Calculated properties

Q: What does r2SCAN+SOC give for p-type carriers in delta-Y₂Si₂O₇ (Pnma)?
A: The 300 K Seebeck coefficient when doped to 1e+18 carriers per cubic centimeter is 705 uV/K, the 300 K Seebeck coefficient when doped to 1e+19 carriers per cubic centimeter is 507 uV/K, the 300 K Seebeck coefficient when doped to 1e+20 carriers per cubic centimeter is 309 uV/K and the 300 K Seebeck coefficient when doped to 1e+21 carriers per cubic centimeter is 115 uV/K.

Task: estimate the DD-r2SCANH with spin-orbit coupling result for La3InSe6 (Cmc21).
Answer: calculated VBM–CBM gap 2.83 eV

Task: estimate the r2SCAN result for Al1 Ca1 O6 Sc1 Si1 (P2₁/c).
Answer: rms vibrational amplitude of Ca in the a direction at 298 K 0.082 Å, b-axis RMS displacement of Ca at 298 K 0.076 Å, 298 K rms displacement ⟨u_c²⟩^(1/2) of calcium atoms 0.089 Å, rms vibrational amplitude of Sc in the a direction at 298 K 0.063 Å, b-axis RMS displacement of Sc at 298 K 0.064 Å and 298 K rms displacement ⟨u_c²⟩^(1/2) of scandium atoms 0.067 Å

Task: estimate the PBEsol result for Al4 B1 P5 (R3m).
Answer: calculated VBM–CBM gap 1.07 eV

Q: What does r2SCAN give for Ba3 Cu1 O6 Pt1 (C2/c)?
A: The closest Cu–O contact distance is 1.99 Å, the closest Pt–O contact distance is 2.04 Å and the closest Ba–O contact distance is 2.60 Å.

Q: What does r2SCAN give for Ca2 Ga5 Ge1 (Cmcm)?
A: The average Ca Bader charge is 1.38 e, the average Ga Bader charge is -0.33 e and the average Ge Bader charge is -1.12 e.

Q: What does r2SCAN give for the (100) Ag3 La20 Rb1 S32 surface (I4̄)?
A: The E_surf is 0.87 J/m².

Task: estimate the DD-RSH-CAM result for Be2 Cd1 Hg1 S4 (I4̄2m).
Answer: calculated VBM–CBM gap 2.96 eV